chenite Pb4Cu(SO4)2(OH)6 was studied in r2SCAN meta-GGA, where its vibrational entropy (50 K) equals 84 J/(mol K), its vibrational entropy (100 K) equals 208 J/(mol K), its vibrational entropy (200 K) equals 408 J/(mol K), its vibrational entropy (298 K) equals 564 J/(mol K), its vibrational entropy (600 K) equals 913 J/(mol K) and its vibrational entropy (1000 K) equals 1210 J/(mol K).